1. Cd3S2Se (Cc): HSE06 lattice constant a 12.69 Å, unit-cell parameter b 7.327 Å, unit-cell parameter c 8.076 Å, mass per unit volume 4.986 g/cc, avg. NN distance r_NN 2.567 Å, lattice angle β of the conventional cell 121.6 deg